Formula & Space group & Method & Result \\
\hline
Sn$_{15}$GaBi$_{16}$O$_{56}$ & P$\bar{1}$, no. 2 & DFT (r2SCAN) & cell volume (88 atoms) 1210 Å³ \\
AuZr$_2$As$_4$ & P$\bar{4}$m2, no. 115 & PET-OMat-S (machine-learned potential) & unit cell volume (7 atoms) 139.4 Å³ \\
ScBi$_2$LuO$_8$ & C2/c, no. 15 & DFT (r2SCAN) & unit-cell volume (48 atoms) 614.4 Å³ \\
IrTeI & Pmmn, no. 59 & r2SCAN+rVV10 & unit cell volume 171.3 Å³; number of formula units Z 2 \\